DFT results

NaGe6As6 in C2/m by r2SCAN+rVV10 => density 4.95 g/cm³, energy above competing phases 35 meV/atom, cohesive energy 3.48 eV/atom, states at Fermi level 0.29 per eV per atom
Li3MnBi2 in I-42d by r2SCAN+rVV10 => density 5.75 g/cm³, energy above competing phases 85 meV/atom, cohesive energy 2.60 eV/atom, states at Fermi level 0.23 per eV per atom
BaPdSn in P4/nmm, #129 by r2SCAN meta-GGA => density 6.66 g/cm³, cohesive energy 3.85 eV/atom, states at Fermi level 0.88 per eV per atom
IrZn2In in Cmcm, #63 by r2SCAN meta-GGA => density 10.32 g/cm³, energy above competing phases 75 meV/atom, cohesive energy 3.31 eV/atom, states at Fermi level 0.33 per eV per atom
L21 ScNi2Ga by r2SCAN meta-GGA => density 7.18 g/cm³, energy above competing phases 17 meV/atom, cohesive energy 4.60 eV/atom, states at Fermi level 0.57 per eV per atom
LiLaAu2 in Fm-3m by r2SCAN meta-GGA => density 9.87 g/cm³, energy above competing phases 80 meV/atom, cohesive energy 3.78 eV/atom, states at Fermi level 0.56 per eV per atom
Nb3Ni2Os7 in P4/mmm, #123 by r2SCAN meta-GGA => density 16.71 g/cm³, cohesive energy 7.26 eV/atom, states at Fermi level 0.86 per eV per atom
CsAgF5 in P21, #4 by r2SCAN meta-GGA => density 4.38 g/cm³, cohesive energy 2.81 eV/atom
Na2SO4 in Fd-3m, #227 by r2SCAN meta-GGA => density 3.01 g/cm³, energy above competing phases 100 meV/atom, cohesive energy 4.22 eV/atom; vs expt.: Na2SO4 (Fddd): cohesive energy 2877.2 kJ/mol (enthalpy of atomisation at 298 K); Na2SO4 (thenardite, Fddd): density 2.7 g/cm³
FeCr(BO3)2 in R-3, #148 by r2SCAN meta-GGA => density 4.26 g/cm³, energy above competing phases -1 meV/atom, cohesive energy 6.08 eV/atom
Rh2CoGa in Fm-3m, #225 by r2SCAN meta-GGA => density 10.60 g/cm³, energy above competing phases 17 meV/atom, cohesive energy 4.98 eV/atom
alpha-NaHg by DFT (PBE) => density 6.97 g/cm³, energy above competing phases -24 meV/atom, cohesive energy 0.89 eV/atom, states at Fermi level 0.38 per eV per atom
β-LiAl in Fd-3m, #227, uniaxial strain ∥ [110]: -1% by DFT (PBEsol) => density 1.795 g/cm³, mean distance to the nearest neighbour 2.725 Å, shortest distance from Al to its first shell of neighbours 2.726 Å, longest distance from Al to its first shell of neighbours 2.738 Å, mean transverse strain 0.241 %; vs expt.: unstrained LiAl (δ, cubic, Fd-3m): density 1.725 g/cm³
NaReO4 in F-43m, #216 by r2SCAN meta-GGA => density 2.32 g/cm³, cohesive energy 5.25 eV/atom; vs expt.: NaReO4 (I41/a): density 5.39 g/cm³
Li7BaZn in Pmm2, #25 by DFT (PBEsol) => density 1.97 g/cm³, states at Fermi level 0.58 per eV per atom
CrWF6 in R-3 by r2SCAN+U => density 5.62 g/cm³